DFT results

| Formula | Space group | Case | Method | ΔE_ads(CO) at the r²SCAN level [eV] |
|---|---|---|---|---|
| HfZrC2 | P4/mmm | (110) surface | r2SCAN meta-GGA | -1.55 |